DFT results

crystal & symmetry & case & method & remark & result \\
\hline
tetragonal Ag4Pt5Rh & P4/mmm & - & DFT-LDA & doubtful: it includes the strain energy of another functional's geometry & formation energy 0.07 eV/atom \\
tetragonal CaCs2H2F2 & I4/mmm & - & r2SCAN+SOC & - & SOC-induced valence-band spin splitting 0.00 meV; k-linear spin-splitting coefficient of the valence band 0.00 eV Å; spin splitting of the conduction band 0.00 meV; conduction-band spin-splitting coefficient α 0.00 eV Å \\
Sr4CrTa3O12 & Im-3m & - & r2SCAN+U & - & logarithmic derivative of the magnetic moment with respect to volume 0.41; bulk modulus under hydrostatic loading 189 GPa \\
tetragonal ZnCdHg2S4 & I-42m & at 300 K & r²SCAN & - & lattice heat conductivity 1.2 W/mK; lattice thermal conductivity κ_pure of isotopically pure material 1.2 W/mK; polycrystalline lattice thermal conductivity (100 nm grain size) 0.98 W/mK; lattice contribution to the thermal diffusivity 0.75 mm²/s; C_V 1.60 MJ/(m³ K); mode-heat-capacity-weighted average anharmonic linewidth as a percentage of frequency 3.8 \\
cubic AlPtSr & P2_13 & - & r²SCAN & - & Sr 4d contribution to N(E_F) in states per eV per Sr atom 0.34; Pt 5d contribution to N(E_F) in states per eV per Pt atom 0.14; Al 3p contribution to N(E_F) in states per eV per Al atom 0.54 \\
hexagonal Sn2Ni3La & P-62m & - & r²SCAN & - & density of states at the Fermi level with spin-orbit coupling 0.59 per eV per atom \\
monoclinic Al6Ga5 & C2/m & - & r²SCAN & - & volume-normalised absorption cross-section of a small spherical particle in water over 400–700 nm 2.4 μm²/μm³; volume-normalised absorption cross-section of a small spherical particle in water over 700–1350 nm 0.79 μm²/μm³ \\
tetragonal Zn4Pt2Ba & P4_2/mnm & - & r2SCAN+D3(BJ) & - & atomic volume 18.1 Å3/atom \\
monoclinic C14H21BrO3 & P2_1 & - & r2SCAN+rVV10 & - & electron effective mass m* 2.10 m_0 \\
C15 Fe2Lu & Fd-3m & - & r²SCAN & - & Re ε_r at 633 nm wavelength -2.0; absorptive part ε_2 of the complex permittivity for 633 nm light 28 \\
monoclinic In2MoO10Te2 & P2_1/c & H(i) defect, in the growth that favours it most & r2SCAN+rVV10 with HSE06 band edges & - & formation energy (E_F = E_g/2) 0.53 eV \\
CoV5O12 & P1 & - & r2SCAN+U & - & bulk modulus K 69 GPa \\
tetragonal Co2Fe3 & I4/mmm & - & r2SCAN+SOC & - & orbital moment per Co atom (M ∥ c) 0.060 μ_B; m_orb(Co) for M ∥ a 0.062 μ_B \\
rhombohedral La2(SO4)3 (lanthanum sulfate) & R-3c & - & r²SCAN & - & mean Bader atomic volume of lanthanum 19.8 Å3; mean Bader atomic volume of sulfur 3.5 Å3; mean Bader atomic volume of oxygen 18.2 Å3 \\
orthorhombic MoVAlO7 & Pnma & at 300 K & r²SCAN & - & cubic anharmonic force as a percentage of the harmonic force at classical thermal displacements 14; 100 × τ_4ph⁻¹/τ_total⁻¹ for heat-carrying modes 24; percentage of lattice thermal conductivity from wave-like tunnelling 22 \\
tetragonal ZnCdTe2 & P-4m2 & Zn 2p, reference: zinc, in space group 194 & r²SCAN & - & VBM-referenced binding energy (BE) 1021.59 eV; core-level ΔE_b -0.21 eV; core-level shift excluding final-state screening -1.12 eV; final-state contribution to the CLS 0.92 eV \\
CsLaZnTe3 & Cmcm & - & r2SCAN+rVV10 & - & centroid of the occupied Zn 3d PDOS (E_VBM = 0) -6.66 eV; per-atom electron population of the occupied Te(5s) states 1.8; centroid of the occupied Te 5s PDOS (E_VBM = 0) -10.16 eV; per-atom electron population of the occupied Te(5p) states 4.8; centroid of the occupied Te 5p PDOS (E_VBM = 0) -1.50 eV \\
Na3LiP2O7 & C2221 & - & r²SCAN & - & Raman shift of the strongest line 1013 cm⁻¹; percent area of the most intense Raman band 40; Raman efficiency dS/dΩ of the most intense line 38 ×10⁻⁹ per cm per sr; Raman scattering efficiency dS/dΩ summed over all modes 93 ×10⁻⁹ per cm per sr; average high-frequency dielectric constant ε_∞ 2.32 \\
tetragonal Ti2SiPTe2 & P-4m2 & - & HSE06+D3(BJ) & - & atomic volume 18.3 Å3/atom \\
hexagonal AuY4C2Sb & P-6m2 & - & r²SCAN & - & principal EFG component V_zz at the C site 0.45 ×10²¹ V/m²; C quadrupolar asymmetry parameter η_Q 0.00; principal EFG component V_zz at the Sb site -34.4 ×10²¹ V/m²; Sb quadrupolar asymmetry parameter η_Q 0.00; size of the Sb NMR quadrupolar coupling C_Q 452 MHz; highest zero-field quadrupole resonance frequency of the Sb nuclei 136 MHz \\
C3H4KN7O & P21 & holes & r2SCAN+SOC & The holes are so heavy that they may hop rather than move in bands, which the calculation assumes & Seebeck coefficient at 900 K and a carrier concentration of 1e+18 cm⁻³ 798 uV/K; Seebeck coefficient at 900 K and a carrier concentration of 1e+19 cm⁻³ 600 uV/K; Seebeck coefficient at 900 K and a carrier concentration of 1e+20 cm⁻³ 401 uV/K; Seebeck coefficient at 900 K and a carrier concentration of 1e+21 cm⁻³ 200 uV/K \\
AlVO4 & P-1 & Al on V's site, site 2i at 0.2 0.1 0.84 & r2SCAN with HSE06 band edges & further charges may be stable & FWHM at 300 K of the luminescence from hole capture by a centre of charge -2 0.58 eV \\
monoclinic MnO5S & C2/c & - & r2SCAN+U & - & mean Mn spin magnetic moment including the spin polarization it induces 3 μ_B \\
amorphous Al0.8Nd0.2O1.5/4H-SiC stack & - & - & dielectric-dependent PBE0 & a learned potential made the glass; 4f levels left out & theoretical insulator bandgap E_g 6.722 eV \\
tetragonal PbGe2SeTe2 & I4/mmm & - & MACE-MPA-0 (machine-learned potential) & - & formation energy -0.23 eV/atom \\
trigonal Fe2ZnBa3O9 & P-3m1 & - & r2SCAN+U & - & optical reflectivity R at 450 nm 24 %; optical reflectivity R at 550 nm 25 %; optical reflectivity R at 633 nm 22 %; optical reflectivity R at 650 nm 22 % \\
MnRuPdAl & F-43m & on the lattice of MnRuNiAl & r2SCAN+SOC & - & N(E) within ~0.2 eV of E_F 0.395 states/eV per atom; largest on-site spin moment 3.558 μ_B; magnitude of the largest atomic orbital magnetic moment 0.024 μ_B \\
monoclinic BeRbH3 & P2_1/c & - & r²SCAN & - & mean Bader atomic volume of rubidium 28.9 Å3; mean Bader atomic volume of beryllium 2.2 Å3; mean Bader atomic volume of hydrogen 14.8 Å3 \\
monoclinic ReCs2O2S2 & C2/c & - & r2SCAN+rVV10 & - & electron effective mass m_e* at 3° to [10−1] 9.1 m_0; electron effective mass m_e* along the b direction 11 m_0; electron effective mass m_e* at 10° to [101] 45 m_0 \\
tetragonal Pt5Co & P4/mmm & - & GGA-PBEsol & - & lowest zone-center optical phonon frequency (negative if imaginary) 56.98 cm⁻¹ \\
Li3Mg5SnAs3 & R3m & - & HSE & - & theoretical bandgap energy 0.29 eV \\
orthorhombic PdPtNi2V2 & Pmm2 & - & HSE & - & formation energy -0.31 eV/atom \\